DFT results

| compound | symmetry | system | functional | remark | result | observed |
|---|---|---|---|---|---|---|
| TbYCr₂O₈ | F222 | - | r2SCAN+U | - | effective density of states for holes at T = 300 K 5.1e+20 cm⁻³; separation of the two highest valence bands in the VBM spin channel 0.01 eV; energy separation between the spin-up and spin-down valence-band maxima 2.10 eV | - |
| Si₇C | P-43m | (100) facet, top layer 2 Si, then SiC and, on the other side, top layer 2 Si, then 2 Si and SiC | DFT (r2SCAN) | - | surface energy γ̄ (mean of top and bottom surfaces) 1.44 J/m2; directionally averaged mean tensile surface stress f 2.0 N/m | - |
| Mg₂Pt₃Ga₂ | R-3m | - | DFT (r2SCAN) | - | plasma frequency 5.52 eV; RMS Fermi velocity 9.87 ×10⁵ m/s; ρ_0λ product 16.6 ×10⁻¹⁶ Ω m²; lowest plasma frequency ω_p 1.81 eV; highest plasma frequency ω_p in any direction 6.64 eV; best-axis ρλ 11.5 ×10⁻¹⁶ Ω m² | - |
| SrPr₂Sc₂O₇ | I4/mmm | - | hybrid DFT (HSE06) | 4f levels left out | calculated smallest direct band-gap energy E_g,dir 5.23 eV | - |
| wurtzite BeO | P63mc | - | rev-vdW-DF2 | - | longitudinal wave velocity v_l 11.9 km s⁻¹; transverse elastic wave velocity 7.26 km s⁻¹; T_D 1248 K | longitudinal speed of sound 11910 m/s (porosity 0.006), transverse speed of sound 7.3 km/s, Debye temperature 1173 K |
| Y₃Ni₂Si₃ | Cmcm | - | DFT (r2SCAN) | - | σ_abs/V for a small spherical nanoparticle in water at λ = 400–700 nm 15 μm²/μm³; σ_abs/V for a small spherical nanoparticle in water at λ = 700–1350 nm 6.1 μm²/μm³ | - |
| Cs₃LiF₄ | C2/m | - | DFT (r2SCAN) | - | Li–F nearest-neighbor distance 1.87 angstrom; Cs–F nearest-neighbor distance 2.89 angstrom | - |
| amorphous Al2O3 on In2AsP | - | - | dielectric-dependent PBE0 | a learned potential made the glass; this method failed its lab check | calculated E_g,ins 7.250 eV | - |
| C28H24Cd2N6O12 | P-1 | - | hybrid DFT (HSE06) | - | calculated smallest direct band-gap energy E_g,dir 3.74 eV; calculated band-gap energy (incl. SOC) 3.72 eV | - |
| K(110) on C-ended W2C(110) (ζ-Fe2N structure) | - | - | r2SCAN+rVV10 | - | interface separation energy 1.28 J/m2; adhesion energy W_ad (capped at twice the metal's surface energy) 0.265 J/m2; contact angle θ 0 deg; metal–substrate distance 1.90 angstrom | - |
| corundum-type Ga₂O₃(01−12)/Ag(001) interface | - | - | r2SCAN+rVV10 | this method failed a lab check: a work of adhesion's change between two substrates | interface separation energy 1.03 J/m2; adhesion energy W_ad (capped at twice the metal's surface energy) 1.03 J/m2; contact angle θ 102 deg | - |
| ScIn₂GaAl₃N₇ | Cm | - | DFT (r2SCAN) | - | formation energy from the elements -1.05 eV atom⁻¹ | - |